First-principles data

crystal  space group  method  result
Pd6Au5Sn  Immm  r2SCAN meta-GGA  4d-projected local density of states at the Fermi level per eV per palladium atom 0.20; 5d-projected local density of states at the Fermi level per eV per gold atom 0.094; 5s-projected local density of states at the Fermi level per eV per tin atom 0.084; 5p-projected local density of states at the Fermi level per eV per tin atom 0.30
Sr$_2$Rh$_4$CuSn$_3$ intermetallic  P-4m2, tetragonal  r2SCAN meta-GGA  4d-projected local density of states at the Fermi level per eV per strontium atom 0.33; 4d-projected local density of states at the Fermi level per eV per rhodium atom 0.41; 3d-projected local density of states at the Fermi level per eV per copper atom 0.19; 5s-projected local density of states at the Fermi level per eV per tin atom 0.048; 5p-projected local density of states at the Fermi level per eV per tin atom 0.37